Calculated properties

crystal; space group; theory; wavelength at the reflectance minimum [nm]; reflectance at the dip [%]
BaVN3; P21/m; r2SCAN; 570; 31
chromium manganese arsenide CrMnAs; F-43m, #216; r2SCAN; 690; 33